Calculated properties

We ran DFT-r2SCAN on SrFe4Si2P2 (space group I4/mmm) and found that its ΔH_f is -0.18 eV per atom.

We ran DFT-HSE06 on AgTi2S4 (space group C2/m) and found that its magnitude of the largest Ti magnetic moment within atomic spheres is 0.55 μ_B.

When AgPbCdO4 (space group Imma) is calculated with DFT-HSE06, the calculated minimum direct band gap is 0.82 eV.

When C18H9BBrF2N3 (space group P-1) is calculated with r²SCAN+rVV10, the calculated minimum direct band gap is 1.69 eV.

When Te2SO7 (space group Pmn21) is calculated with r²SCAN+rVV10 and r²SCAN, the maximum longitudinal piezoelectric stress coefficient is 1.36 C/m², the maximum longitudinal piezoelectric coefficient d_33* is 36.2 pC/N, the maximum piezoelectric strain constant in shear is 37.5 pC/N, the magnitude of the hydrostatic piezoelectric coefficient d_h is 32.1 pC/N, the maximum longitudinal g coefficient is 211 mV m/N and the largest squared thickness coupling factor is 26.9 %.

When Ti8Ru3Pd (space group P4/mmm) is calculated with DFT-r2SCAN, the elastic stiffness constant C11 is 315 GPa, the elastic stiffness constant C12 is 95.3 GPa, the elastic stiffness constant C13 is 114 GPa, the elastic stiffness constant C33 is 245 GPa, the elastic stiffness constant C44 is 82.6 GPa and the elastic stiffness constant C66 is 70.3 GPa.

We ran HSE06+D3(BJ) on SeS2 (space group R-3m) and found that its calculated lowest direct bandgap is 1.494 eV.

When Al2O3 (space group P-31c) is calculated with r²SCAN+SOC, the energy separation of the spin-split valence bands is 0.00 meV, the α (VB spin splitting) is 0.00 eV Å, the conduction-band spin splitting is 0.00 meV and the linear spin-splitting coefficient of the conduction band is 0.00 eV Å.

When La2ZnSe4 (space group Fd-3m) is calculated with r²SCAN+rVV10, the heat capacity per unit mass at constant volume and 298 K is 0.257 J/(g K).

We ran DFT-r2SCAN on Sc4Pt2Cu (space group R-3m) and found that its occupation n_3d per Sc atom is 1.8, its mean energy of the filled scandium 3d states measured from the Fermi level is -2.27 eV, its occupation n_5d per Pt atom is 9.0, its mean energy of the filled platinum 5d states measured from the Fermi level is -4.12 eV, its occupation n_3d per Cu atom is 9.7 and its mean energy of the filled copper 3d states measured from the Fermi level is -3.24 eV.

When the Al_Y–Hf_Y pair in cubic Y2O3 (space group Ia-3) is calculated with DFT-HSE06 (remark: shallow levels aren't counted), the highest stable charge state q_max is 2 e and the minimum stable charge is -1 e.

We ran DFT-r2SCAN on Ti4Co3Cu (space group Pmmm) and found that its N(E_F) is 0.55 per eV per atom.